Ag₂B₂SSe₃ (P1, No. 1), P1 ordering, 50% unlike pairs by DFT (r2SCAN) → relative energy vs. the C2 ordering with 50% heteroatomic pairs 1.717 meV per atom